{"compound": "tetragonal AlNa2Ge", "space_group": "P4/nmm, No. 129", "method": "r²SCAN", "unit cell volume (Z = 2) [Å³]": 201.0}
{"compound": "orthorhombic V5Nb3", "space_group": "Cmmm, No. 65", "method": "r2SCAN+D3(BJ)-ATM", "volume of the conventional unit cell (16 atoms) [Å³]": 239.0}
{"compound": "cubic zirconium mononitride", "method": "GGA-PBEsol", "volume of the unit cell (Z = 4) [Å³]": 93.82, "volume per atom [Å³]": 11.73}
{"compound": "SbSe", "space_group": "P-3m1", "method": "optPBE-vdW", "unit-cell volume (Z = 6) [Å³]": 350.3}
{"compound": "triclinic SnHf6O13", "space_group": "P-1, No. 2", "method": "r²SCAN", "unit cell volume [Å³]": 488.0, "number of atoms in the cell": 40, "volume per atom [Å³]": 12.20}
{"compound": "trigonal ordered Sn0.5Ge0.5", "space_group": "P3m1, No. 156", "method": "r²SCAN", "volume of the conventional unit cell [Å³]": 231.1, "number of atoms in the cell": 8}
{"compound": "tetragonal CuMnZr2", "space_group": "P4/mmm, No. 123", "method": "GGA-PBEsol", "unit-cell volume (4 atoms) [Å³]": 64.72, "volume per atom [Å³]": 16.18}
{"compound": "cubic ZnCa3", "space_group": "Pm-3m, No. 221", "method": "GGA-PBEsol", "cell volume V (4 atoms) [Å³]": 124.2}
{"compound": "IrSi2O6", "space_group": "P-1", "method": "r2SCAN+rVV10", "unit cell volume (18 atoms) [Å³]": 223.6, "volume per atom [Å³]": 12.42}
{"compound": "orthorhombic zirconium monosilicide", "space_group": "Cmmm, No. 65", "method": "GGA-PBE", "conventional cell volume (Z = 2) [Å³]": 72.88}
{"compound": "Rh2AlSi2", "space_group": "C2/m", "method": "HSE", "cell volume V (10 atoms) [Å³]": 142.2}
{"compound": "rhombohedral Ga7Sb5As2", "space_group": "R3m, No. 160", "method": "GGA-PBEsol", "cell volume V (hexagonal axes, Z = 3) [Å³]": 1128}
{"compound": "tetragonal double perovskite WCdSr2O6", "method": "PET-OMat-S (machine-learned potential)", "conventional cell volume [Å³]": 284.9, "number of formula units Z": 2}
{"compound": "tetragonal Sn4MgS2Te3", "space_group": "I4/mmm, No. 139", "method": "GGA-PBEsol", "unit cell volume (20 atoms) [Å³]": 543.8}
{"compound": "trigonal Mo3Ta2C2N3", "space_group": "P3m1, No. 156", "method": "SevenNet-l3i5 (machine-learned potential)", "cell volume (Z = 1) [Å³]": 106.1}
{"compound": "monoclinic ZrSrBaO4", "space_group": "Cm, No. 8", "method": "r²SCAN", "cell volume V [Å³]": 674.1, "number of atoms in the cell": 42, "volume per atom [Å³]": 16.05}